Computed values

Within r2SCAN+SOC, holes in Ag3Co(CN)6 (P-31m) is found to have a Seebeck coefficient (1e+18 cm⁻³ doping, 300 K) of 623 uV/K, a Seebeck coefficient (1e+19 cm⁻³ doping, 300 K) of 426 uV/K, a Seebeck coefficient (1e+20 cm⁻³ doping, 300 K) of 245 uV/K and a Seebeck coefficient (1e+21 cm⁻³ doping, 300 K) of 106 uV/K.